DFT results

According to GGA-PBE, DyFe4Ge2 (P42/mnm) has a unit cell volume (14 atoms) of 198.4 Å³.
At the GGA-PBEsol level, Ba2ZrSnO6 (P4/mmm) shows a unit cell volume (Z = 1) of 143.1 Å³.
At the AM05 level, NaAgHgTe2 (P-4m2) shows a unit cell volume (5 atoms) of 147.0 Å³ and a volume per atom of 29.40 Å³.
According to GGA-PBEsol, Ti4ZnC2Sb (P-6m2) has a unit cell volume of 111.8 Å³ and a number of formula units Z of 1.
According to revPBE, beta-lithium aluminide (Fd-3m) has a unit cell volume (16 atoms) of 262.0 Å³.
According to MACE-MPA-0 (machine-learned potential), Pb4SSe3 (C2/m) has a unit cell volume of 471.5 Å³ and a number of atoms in the cell of 16.
At the MACE-MPA-0 (machine-learned potential) level, MgGe2TeO6 (Fm-3m) shows a unit cell volume (Z = 4) of 486.0 Å³.
At the r²SCAN level, LuCuZnS3 (R3m) shows a unit cell volume (hexagonal axes) of 748.1 Å³ and a number of formula units Z of 6.
According to r²SCAN, SrIrO3 (R-3c) has a unit cell volume (hexagonal axes, 30 atoms) of 368.4 Å³ and a volume per atom of 12.28 Å³.
According to r2SCAN+rVV10, KLi2WO3F3 (R3) has a unit cell volume (hexagonal axes, 30 atoms) of 354.0 Å³.
At the GGA-PBEsol level, ordered Sc0.75In0.25N (R-3m) shows a unit cell volume (hexagonal axes) of 276.9 Å³ and a number of atoms in the cell of 24.
At the r²SCAN level, CaRu2O6 (P-31m) shows a unit cell volume (Z = 1) of 112.5 Å³.
According to GGA-PBEsol, SnPt3S3Se3Te2 (Pm) has a unit cell volume of 271.9 Å³ and a number of atoms in the cell of 12.
At the GGA-PBEsol level, SnSi2O6 (Ima2) shows a unit cell volume (36 atoms) of 543.5 Å³.
At the optB86b-vdW level, CsCl-type ruthenium aluminide shows a unit cell volume (2 atoms) of 26.78 Å³.
According to SevenNet-l3i5 (machine-learned potential), ordered CaSn0.5Ge0.5S2 (P2/m) has a unit cell volume of 188.9 Å³ and a number of atoms in the cell of 8.